DFT (r2SCAN) predicts that WCr4Ir [F-43m] has a nearest neighbours (Cr–Cr) of 2.34 Å, a nearest neighbours (W–Cr) of 2.77 Å and a nearest neighbours (Cr–Ir) of 2.78 Å.